DFT results

NiRh4ZnGa2 in P4/mmm by r²SCAN → interband imaginary permittivity ε″ at 3 eV 14, interband imaginary permittivity ε″ at 5 eV 5.1